Simulation summary

| Formula | Method | Remark | n-type Schottky barrier [eV] | p-type Schottky barrier [eV] |
|---|---|---|---|---|
| monolayer MoSi2N4 on PdTe2 | r²SCAN+rVV10 with HSE06 band edges | this method failed a lab check: a barrier's change between two contacts, against spectra | 1.092 | 1.285 |